Calculated properties

Within r²SCAN, PbPdF4 (space group I4/mcm, no. 140) is found to have a cell volume of 375.1 Å³, a number of atoms in the cell of 24 and a volume per atom of 15.63 Å³.